Computed values

As1 Pd1 Sc1 [F-43m, No. 216] by DFT-LDA -> conventional cell volume 215.9 Å³, number of formula units Z 4